Formula	Symmetry	Theory	Cell volume (8 atoms) [Å³]	Volume per atom [Å³]
A15 V3Au	Pm-3n	r²SCAN	116.5	14.56